We ran r2SCAN on K$_2$Sn$_2$O$_3$ (space group P4$_2$/nnm) and found that its cell volume is 595.8 Å³ and its number of atoms in the cell is 28.

We ran r2SCAN on Ni$_2$AgSn (space group P6$_3$/mmc) and found that its unit cell volume (8 atoms) is 121.2 Å³.